r²SCAN gives CaNi2In2 (space group P4/nmm, #129) a shortest Ni–In distance of 2.49 Å and a shortest Ca–Ni distance of 3.21 Å.

r²SCAN predicts that double perovskite Ca2ScNbO6 has a shortest Nb–O distance of 1.99 Å, a shortest Sc–O distance of 2.10 Å and a shortest Ca–O distance of 2.33 Å.

r2SCAN with HSE06 band edges predicts that V_O in La4NiO8 (space group Cmmm, #65) (Wyckoff 4j, x = 0, y = 0.31, z = 0.5) (remark: further charges may be stable; By its imaginary polar vibration the perfect crystal would distort at 0 K, and these numbers are for the undistorted form) has a no. of unpaired electrons for defect charge +2 of 0.00 and a no. of unpaired electrons for defect charge +1 of 1.

SCAN+rVV10 predicts that L12 Fe3Ge (uud state) (remark: doubtful) has a total energy with respect to the ferromagnetically initialised state of 209.4 meV per Fe atom.

r2SCAN+SOC gives Ag2VO2(PO4) (space group C2/m, #12) (remark: The holes are so heavy that they may hop rather than move in bands, which the calculation assumes) an electrical conductivity per relaxation time σ/τ of the undoped material in its most conductive direction at 900 K of 0.00013 ×10¹⁸ per Ω m s, an undoped electrical conductivity normalised by relaxation time τ (second principal axis, 900 K) of 2.8e-05 ×10¹⁸ per Ω m s and a relaxation-time-normalized conductivity at 900 K (undoped, third-highest principal value) of 2.3e-05 ×10¹⁸ per Ω m s.

r²SCAN predicts that Ag4AuZn4 (space group I4/mmm, #139) has an incompressibility of 110 GPa.

GGA-PBEsol predicts that ordered FrTlI0.5Br1.5 (space group Pm, #6) has a formation energy per atom of -1.3 eV atom⁻¹.

r2SCAN+rVV10 predicts that K3Pm2TbS6 (space group C2/m, #12) has a formation energy per atom of -2.2 eV atom⁻¹.

r2SCAN+SOC predicts that BeGeAsP (space group Cc, #9) (remark: The undoped crystal's own electrons and holes change the coefficient by 10 μV/K or more up to 10¹⁸ per cm³ at 900 K, and the second set's often at heavier doping and lower temperature too. Those values hang on the gap, and on giving electrons and holes the same relaxation time. r2SCAN usually makes a gap too narrow. HSE06 gives these bands a gap of 1.33 eV) has an undoped electrical conductivity over relaxation time at 600 K of 0.00061 ×10¹⁸ per Ω m s and an undoped electrical conductivity over relaxation time at 900 K of 0.025 ×10¹⁸ per Ω m s.

r²SCAN gives NiAs-type TiAs (space group P63/mmc) a magnitude of the As quadrupole coupling constant of 12.5 MHz and a highest-frequency As NQR line of 6.27 MHz.

r²SCAN predicts that MgPtZn (space group P-6m2, #187) has an absorptive part of the interband relative permittivity at 3 eV of 9.3 and an absorptive part of the interband relative permittivity at 5 eV of 5.7.

r2SCAN+rVV10 gives LaYBiTe (space group R3m, #160) a Bader partial charge averaged over La sites of 1.50 e, a Bader partial charge averaged over Y sites of 1.69 e, a Bader partial charge averaged over Bi sites of -1.71 e and a Bader partial charge averaged over Te sites of -1.49 e.

r2SCAN+U gives ZnCoTeO6 (space group P-31c) an average second-order on-site IFC of Zn atoms of 90 N/m, an average second-order on-site IFC of Co atoms of 510 N/m, an average second-order on-site IFC of Te atoms of 665 N/m and an average second-order on-site IFC of O atoms of 244 N/m.

r2SCAN+U+rVV10 gives Tl3Cu2PdBr8 (space group P-3m1, #164) a magnetic moment of 0.0 μB per atom.

r²SCAN predicts that TiNiCu2 (space group P21/m) has a shortest Ni–neighbor distance in the first coordination shell of 2.411 Å and a distance from Ni to its farthest first-shell neighbor of 2.821 Å.

r2SCAN+rVV10 predicts that HgGeTe (space group P3m1) has a ρ of 8.19 g/cm3, a decomposition energy (negative if stable) of 133 meV/atom, a cohesive energy of the solid of 2.40 eV atom⁻¹ and a density of states at the Fermi level of 0.21 per eV per atom.

r2SCAN+rVV10 predicts that NaCeTe2 (space group R-3m, #166) has a largest magnetic moment from the spin density integrated over an atomic sphere of 1.04 μB.

r2SCAN+rVV10 with HSE06 band edges predicts that C_O in tetragonal BiOCl (in the growth environment that most promotes this defect) (remark: further charges may be stable) has a ΔHf (EF = E_VBM + Eg/2) of 3.59 eV.

r²SCAN predicts that Tm4Ni13C4 (space group Cmmm, #65) has a bare plasma frequency ωpl of 2.04 eV, a r.m.s. Fermi speed of 2.02 ×10⁵ m/s, an electrical resistivity times electron MFP of 26.7 ×10⁻¹⁶ Ω m², a smallest principal plasma frequency of 1.82 eV, a maximum plasma energy ħω_p of 2.15 eV and a resistivity × MFP along the best axis of 24.3 ×10⁻¹⁶ Ω m².

r2SCAN+rVV10 gives C9H14Br5Cu2N (space group P-1, #2) a bulk/shear modulus ratio of 2.48, a longitudinal acoustic velocity of 2.68 km s⁻¹, a transverse elastic wave velocity vt of 1.37 km s⁻¹, an average sound velocity of 1.54 km s⁻¹, a Debye temperature θD of 195 K and a theoretical minimum κL of 0.55 W m⁻¹ K⁻¹.

r²SCAN gives Ba2AgCu (space group R3m, #160) ((11-20)-plane biaxial strain: -1%) an ε⊥ (normal to the (11-20) plane) of 0.657 %.

r2SCAN+rVV10 shifted to the HSE06 gap gives C13H16Br2Zr (space group P-1) a static refractive index n(0) of 1.84, a high-frequency dielectric constant ε∞ of 3.40, an index of refraction n for 589 nm light of 1.90, a birefringence Δn at long wavelengths of 0.053, an optical anisotropy Δn (589 nm) of 0.070 and an Abbe number (νd) of 15.

PBEsol+DMFT at 600 K gives Rh2RuO6 (space group P42/mnm, #136) (double counting: following, bands: pbesol, kelvin: 600) a spectral weight on magnetic ions normalised to the total at the poorer edge of the DMFT energy gap, assigned 0 if there is no gap or a broad band sets it of 0.00 %.

DFT-LDA gives IrWO5 (space group Amm2, #38) a formation energy per atom of -1.8 eV atom⁻¹.

r2SCAN+rVV10 gives La10Al5Br4 (space group I4/mcm) an absorptive part of the interband relative permittivity at 3 eV of 7.8 and an absorptive part of the interband relative permittivity at 5 eV of 4.7.

r2SCAN+rVV10 predicts that Tl2LaYS4 (space group P2/m, #10) has a shortest Y–S distance of 2.76 Å, a shortest La–S distance of 2.87 Å and a shortest Tl–S distance of 3.19 Å.

r²SCAN gives SrTi4(AsO4)6 (space group R-3, #148) a per-atom electron population of the occupied O(2p) states of 4.9 and an occupied O 2p band center relative to the valence band maximum of -2.12 eV.

r2SCAN+U gives Mg2ZnNiO4 (space group P2/m) a largest magnetic moment from the spin density integrated over an atomic sphere of 1.70 μB.

r2SCAN+U predicts that NbVF6 (space group Fm-3m, #225) (remark: has imaginary modes) has a most negative vibrational frequency of the lattice of -40 1/cm, a phonon cut-off frequency ν_max of 659 1/cm and a highest longitudinal-optic mode frequency at the Brillouin zone centre of 659 1/cm.

r2SCAN+U+rVV10 predicts that Hg3VO2F6 (space group C2/m, #12) has a depth of the opposite-spin VBM below the overall VBM of 1.06 eV and a spin splitting between the conduction band edges of 0.03 eV.

r2SCAN with HSE06 band edges predicts that Cu_Al in chalcopyrite CuAlS2 (space group I-42d, #122) (in the growth environment that most promotes this defect) has a defect formation energy of the -2 charge state for EF at the valence band edge of 3.19 eV.

r²SCAN gives Mo5Ge3 (space group I4/mcm, #140) a Bader partial charge averaged over Mo sites of 0.37 e and a Bader partial charge averaged over Ge sites of -0.61 e.